Simulation summary

Rb6SrBr8 in R-3 | r2SCAN+rVV10 | field gradient Vzz (Rb) 1.38 ×10²¹ V/m² | field gradient's asymmetry (Rb) 0.98 | quadrupole coupling size (Rb) 4.46 MHz | highest NQR line (Rb) 2.57 MHz | field gradient Vzz (Sr) 0.188 ×10²¹ V/m² | field gradient's asymmetry (Sr) 0.00
BiB2O4F in P32 | r2SCAN meta-GGA | vibrational free energy (50 K) 101 meV/atom | vibrational free energy (100 K) 99 meV/atom | vibrational free energy (200 K) 91 meV/atom | vibrational free energy (298 K) 79 meV/atom | vibrational free energy (600 K) 10 meV/atom | vibrational free energy (1000 K) -131 meV/atom
Sr3Sc2TeO9 in P-3m1, electrons | HSE06 + spin-orbit coupling | highest power factor over relaxation time (with a coefficient of at least 100 microvolt per K, 300 K) 3.4 ×10¹⁰ W/(m K² s)
TiNbCo5Pt in Pmm2 | DFT (PBEsol) | volume 12 Å³ per atom